First-principles data

CrNi2Ir (P4/mmm) by r²SCAN with spin–orbit coupling -> orbital moments (spins along c, Cr) 0.018 μB, orbital moments (spins along c, Ni) 0.029 μB
Y2MnCo (Amm2) by r²SCAN with spin–orbit coupling -> orbital moments (spins along a, Co) 0.053 μB, orbital moments (spins along b, Co) 0.055 μB
KBa2Cr2F11 (I4/mmm, no. 139) by r²SCAN with spin–orbit coupling -> orbital moments (spins along c, Cr) -0.024 μB, orbital moments (spins along a, Cr) -0.025 μB
TaVRhPt (Pmmm) by r²SCAN with spin–orbit coupling -> orbital moments (spins along b, Pt) 0.009 μB, orbital moments (spins along c, V) -0.022 μB
FeRu3 (Pmmn, no. 59) by r²SCAN with spin–orbit coupling -> orbital moments (spins along c, Fe) 0.060 μB, orbital moments (spins along a, Fe) 0.057 μB
ThFe2Si2 (I4/mmm, no. 139) by r²SCAN with spin–orbit coupling -> orbital moments (spins along [110], Fe) 0.089 μB
Co2Ni5Pt (Immm) by r²SCAN with spin–orbit coupling -> orbital moments (spins along c, Co) 0.080 μB, orbital moments (spins along a, Pt) 0.093 μB
Nb4FeC2 (Cmcm, no. 63) by r²SCAN with spin–orbit coupling -> orbital moments (spins along b, Fe) 0.060 μB, orbital moments (spins along a, Fe) 0.059 μB
Hf2Fe3Pt (P6_3/mmc, no. 194) by r²SCAN with spin–orbit coupling -> orbital moments (spins along c, Fe) 0.052 μB, orbital moments (spins along a, Fe) 0.065 μB
VBr2Cl (Cmcm, no. 63) by r²SCAN with spin–orbit coupling -> orbital moments (spins along c, V) -0.030 μB
YZrNi10 (Pmmm, no. 47) by r²SCAN with spin–orbit coupling -> orbital moments (spins along a, Y) -0.002 μB, orbital moments (spins along a, Zr) -0.003 μB
TaCoRh (P6_3/mmc, no. 194) by r²SCAN with spin–orbit coupling -> orbital moments (spins along c, Ta) -0.017 μB, orbital moments (spins along c, Co) 0.008 μB, orbital moments (spins along a, Ta) -0.011 μB, orbital moments (spins along a, Co) 0.061 μB
TiAu2 (I4/mmm) by r²SCAN with spin–orbit coupling -> orbital moments (spins along a, Au) 0.005 μB
MgFe2CoC (P4/mmm, no. 123) by r²SCAN with spin–orbit coupling -> orbital moments (spins along [1 1 0.32], Fe) 0.071 μB, orbital moments (spins along [1 1 0.32], Co) 0.065 μB, orbital moments (spins along [−0.16 −0.16 1], Fe) 0.047 μB, orbital moments (spins along [−0.16 −0.16 1], Co) 0.088 μB
FeIr2 (I4/mmm, no. 139) by r²SCAN with spin–orbit coupling -> orbital moments (spins along [110], Fe) 0.089 μB, orbital moments (spins along [110], Ir) -0.012 μB, orbital moments (spins along c, Fe) 0.079 μB
V2RhIr (Amm2, no. 38) by r²SCAN with spin–orbit coupling -> orbital moments (spins along c, V) 0.004 μB, orbital moments (spins along a, V) 0.005 μB
CoIrGaAl (P4mm, no. 99) by r²SCAN with spin–orbit coupling -> orbital moments (spins along c, Co) 0.022 μB
Zr3FeZn2 (P4/mmm, no. 123) by r²SCAN with spin–orbit coupling -> orbital moments (spins along c, Fe) 0.034 μB
Sr2CoCuN (P4/mmm, no. 123) by r²SCAN with spin–orbit coupling -> orbital moments (spins along c, Co) 0.033 μB, orbital moments (spins along a, Co) 0.053 μB